- CsCl-type VRu: r2SCAN meta-GGA mean Bader basin volume V<sub>Bader</sub> of V 9.3 Å³, mean Bader basin volume V<sub>Bader</sub> of Ru 17.6 Å³
- cubic cesium manganese chloride: r2SCAN+U+rVV10 mean Bader basin volume V<sub>Bader</sub> of Cs 34.4 Å³, mean Bader basin volume V<sub>Bader</sub> of Mn 11.3 Å³, mean Bader basin volume V<sub>Bader</sub> of Cl 28.8 Å³
- C<sub>13</sub>H<sub>18</sub>BrNO<sub>2</sub> [P-1]: r2SCAN+rVV10 mean Bader basin volume V<sub>Bader</sub> of C 9.6 Å³, mean Bader basin volume V<sub>Bader</sub> of H 5.8 Å³, mean Bader basin volume V<sub>Bader</sub> of O 17.4 Å³, mean Bader basin volume V<sub>Bader</sub> of N 13.3 Å³, mean Bader basin volume V<sub>Bader</sub> of Br 37.0 Å³
- Na3AcS3 [R-3]: r2SCAN+rVV10 mean Bader basin volume V<sub>Bader</sub> of Na 10.4 Å³, mean Bader basin volume V<sub>Bader</sub> of Ac 25.4 Å³, mean Bader basin volume V<sub>Bader</sub> of S 42.5 Å³
- TlMnF4·H2O [C2/c]: r2SCAN+U mean Bader basin volume V<sub>Bader</sub> of Tl 28.3 Å³, mean Bader basin volume V<sub>Bader</sub> of Mn 7.7 Å³, mean Bader basin volume V<sub>Bader</sub> of O 17.2 Å³, mean Bader basin volume V<sub>Bader</sub> of H 1.7 Å³, mean Bader basin volume V<sub>Bader</sub> of F 14.3 Å³
- CoSbF5 [C2/c]: r2SCAN+U mean Bader basin volume V<sub>Bader</sub> of Co 9.5 Å³, mean Bader basin volume V<sub>Bader</sub> of Sb 17.6 Å³, mean Bader basin volume V<sub>Bader</sub> of F 13.3 Å³
- perovskite LaErO<sub>3</sub>: r2SCAN meta-GGA mean Bader basin volume V<sub>Bader</sub> of La 18.8 Å³, mean Bader basin volume V<sub>Bader</sub> of Er 12.3 Å³, mean Bader basin volume V<sub>Bader</sub> of O 14.5 Å³
- Mg1 O13 P3 V3 [P2<sub>1</sub>/m]: r2SCAN+U mean Bader basin volume V<sub>Bader</sub> of Mg 5.8 Å³, mean Bader basin volume V<sub>Bader</sub> of V 8.5 Å³, mean Bader basin volume V<sub>Bader</sub> of P 2.8 Å³, mean Bader basin volume V<sub>Bader</sub> of O 14.9 Å³